Ba3Ag2Zn2Sb4 in P-3m1 | HSE06 | calculated energy band gap: 0.00 eV
ordered Ru2Ge0.5Si0.5 in P4/mmm, same cell size and shape as Pt4GeSi | HISS | calculated energy band gap: 0.00 eV
Hf3Zn5 in Cmcm | r2SCAN | calculated energy band gap: 0.00 eV
Sb2GaP3 in R3, on the lattice of In2GaP3 | WC | calculated energy band gap: 0.00 eV